We ran r2SCAN+U+rVV10 on Cs2LiMnCl6 (C2/m) and found that its mean Bader basin volume (Cs) is 36.0 Å³, its mean Bader basin volume (Li) is 3.4 Å³, its mean Bader basin volume (Mn) is 9.4 Å³ and its mean Bader basin volume (Cl) is 30.0 Å³.
When Hf<sub>8</sub>C<sub>4</sub>ON<sub>3</sub> (R-3m, no. 166) is calculated with DFT (r2SCAN), the mean Bader basin volume (Hf) is 11.2 Å³, the mean Bader basin volume (C) is 13.5 Å³, the mean Bader basin volume (O) is 11.6 Å³ and the mean Bader basin volume (N) is 12.7 Å³.